DFT results

When Cu2Ga2Se3S (C2, monoclinic) is calculated with GLLB-SC, the computed GLLB-SC band gap is 1.32 eV. Measurements on CuGaS0.5Se1.5 (alloy, I-42d) find an optical gap of 1.67 eV (absorption).